Simulation summary

Ti$_2$HgCl$_4$ in C2/m, 2 GPa by PET-OMAD-S+D3(BJ) (machine-learned potential) -> wavenumber of the lowest-lying optical phonon at the Brillouin zone centre (negative if imaginary) 21.85 1/cm
Cs4SrSn3Br12 in Im-3m by r2SCAN+rVV10 shifted to the HSE06 gap -> coefficient of direct absorption for 589 nm light 2.7 per μm, ideal solar cell efficiency for a 0.5 μm thick absorber with direct absorption only 21.8 %